Task: estimate the r2SCAN meta-GGA result for tetragonal Ti$_3$Co$_2$ in P4/mmm, No. 123 (remark: the magnetic order is undecided).
Answer: total magnetic moment 1.62 μB/formula unit

Q: What does r²SCAN+rVV10 give for LiZrNTe in P3m1?
A: The net magnetic moment is 0.00 μB/formula unit.

Task: estimate the r²SCAN+rVV10 result for tetragonal Sr$_3$EuCl$_8$ in I4/mmm, No. 139.
Answer: total spin moment per formula unit 7.00 μB

Q: What does r²SCAN+rVV10 give for AgGeO(AsO4) in Pna21?
A: The total magnetic moment is 0.00 μB/formula unit.

Q: What does DFT-LDA give for tetragonal Ni$_3$Cu$_4$ in I4/mmm, No. 139?
A: The magnetic moment per formula unit is 0.77 μB.

Task: estimate the r²SCAN+U result for monoclinic KVTcO$_5$ in C2/c, No. 15.
Answer: net moment 0.00 μB/formula unit

Q: What does WC give for tetragonal Ni$_5$PdIn$_2$ in I4/mmm, No. 139 (remark: another spin order may be lower)?
A: The total magnetic moment is 1.33 μB/formula unit.

Q: What does r2SCAN meta-GGA give for hexagonal LiAu$_{14}$Zn$_{10}$In$_3$ in P6$_3$/mmc, No. 194?
A: The net moment is 0.00 μB/formula unit.

Q: What does r2SCAN meta-GGA give for ScAg3Zn8 in P3m1?
A: The total spin moment per formula unit is 0.00 μB.

Task: estimate the r2SCAN meta-GGA result for tetragonal YThCo$_4$B$_4$ in P4/mmm, No. 123.
Answer: M$_{tot}$ per f.u. 0.00 Bohr magnetons

Q: What does r2SCAN meta-GGA give for tetragonal Ti$_4$VBi$_2$ in I4/mcm, No. 140?
A: The net moment is 0.00 μB/formula unit.

Q: What does MS1 give for tetragonal Nb$_3$Ru$_4$Ni in I4/mmm, No. 139 (remark: another spin order may be lower)?
A: The total magnetic moment is 0.63 μB/formula unit.

Task: estimate the DFT (PBE) result for LuAuO2 in P63/mmc.
Answer: total spin moment 0.00 μB per formula unit

Q: What does r2SCAN meta-GGA give for monoclinic ZrSi$_2$N$_4$ in P2$_1$/c, No. 14?
A: The magnetic moment is 0.00 μB/formula unit.

Task: estimate the r²SCAN+rVV10 result for MoO3·H2O in P21.
Answer: magnetic moment per formula unit 0.00 μB

Q: What does r2SCAN meta-GGA give for trigonal RbLu(SO$_4$)$_2$ in P$\bar{3}$m1, No. 164?
A: The net moment per formula unit is 0.00 μB.

Q: What does r²SCANh give for cubic NaLiS in F$\bar{4}$3m, No. 216?
A: The magnetic moment is 0.00 μB/formula unit.

Task: estimate the r²SCAN+rVV10 result for cubic CaMg$_3$O$_4$ in Pm$\bar{3}$m, No. 221.
Answer: total spin moment 0.00 μB/formula unit

Q: What does r2SCAN meta-GGA give for orthorhombic HfNbNi$_6$ in Pmm2, No. 25?
A: The magnetic moment per formula unit is 0.00 μB.

Q: What does r2SCAN meta-GGA give for tetragonal LaMgZn$_2$ in P4/mmm, No. 123?
A: The total spin moment is 0.00 μB/formula unit.

Task: estimate the r2SCAN meta-GGA result for tetragonal Mn$_4$NiSiB$_2$ in I4/mcm, No. 140.
Answer: magnetic moment 10.93 μB/formula unit

Task: estimate the r²SCAN+U result for orthorhombic Ba$_3$Fe$_2$O$_6$ in Cmce, No. 64.
Answer: total spin moment 0.00 μB per formula unit

Q: What does r2SCAN meta-GGA give for Y2ScIn in P21/m?
A: The total spin moment is 0.00 μB/formula unit.

Task: estimate the r2SCAN meta-GGA result for hexagonal Sc$_2$PtAl$_3$ in P6$_3$/mmc, No. 194.
Answer: total magnetic moment 1.06 μB per formula unit

Q: What does mTASK give for Fe2PtAu3Ir2 in Pmmm (remark: another spin order may be lower)?
A: The net magnetic moment is 9.50 μB per formula unit.

Task: estimate the mTASK result for cubic VInF$_3$ in Pm$\bar{3}$m, No. 221.
Answer: M$_{tot}$ per f.u. 0.00 Bohr magnetons

Q: What does r2SCAN meta-GGA give for rhombohedral CsSbO$_3$ in R$\bar{3}$, No. 148?
A: The total spin moment per formula unit is 0.00 μB.

Q: What does DFT-LDA give for tetragonal Pd$_{29}$Se$_4$ in P4mm, No. 99?
A: The magnetic moment is 0.00 μB/formula unit.

Q: What does r²SCAN+rVV10 give for Al2SiTe in I-42d?
A: The net moment is 0.00 μB/formula unit.

Task: estimate the r2SCAN meta-GGA result for tetragonal Lu$_4$O$_5$I$_2$ in P$\bar{4}$m2, No. 115.
Answer: magnetic moment 0.00 μB/formula unit

Q: What does DFT (PBEsol) give for orthorhombic Hg$_2$MnPN$_4$ in Fmm2, No. 42?
A: The net magnetic moment is 0.00 μB per formula unit.

Q: What does r²SCAN+rVV10 give for B1 SrO?
A: The total magnetic moment per formula unit is 0.00 μB.